First-principles data

- LaMgInSe3 [Cmcm]: r2SCAN+rVV10 linear pressure coefficient of E_g -172 meV/GPa, calculated derivative of the band gap with respect to ln V 4.09 eV, calculated a_V (lowest direct gap) 2.53 eV, K 23.9 GPa
- olivine-type CaMgGeO4: r²SCAN linear pressure coefficient of E_g 33.1 meV/GPa, calculated derivative of the band gap with respect to ln V -3.43 eV, calculated a_V (lowest direct gap) -3.18 eV, K 104 GPa
- Ag3BiF7 [Cm]: r²SCAN linear pressure coefficient of E_g 51.4 meV/GPa, calculated derivative of the band gap with respect to ln V -2.14 eV, calculated a_V (lowest direct gap) -2.64 eV, fractional change in magnetic moment per fractional change in volume 0.23, K 41.8 GPa
- SrZnF4 [P21/c]: r²SCAN linear pressure coefficient of E_g 25.2 meV/GPa, calculated derivative of the band gap with respect to ln V -1.89 eV, calculated a_V (lowest direct gap) -1.97 eV, K 75.1 GPa